DFT results

r²SCAN gives cubic Y12Rh6In (Im-3) a cell volume V of 969.4 Å³ and a number of atoms in the cell of 38.